Computed values

* MgCu2O4 in C2/c, No. 15, neutral Cu-on-Mg antisite (Cu_Mg), relative to the pure elements, supercell of 28 atoms: PBE energy of formation 4.96 eV
* CaCdSn in P-62m, No. 189: HSE06 calculated bandgap 0.00 eV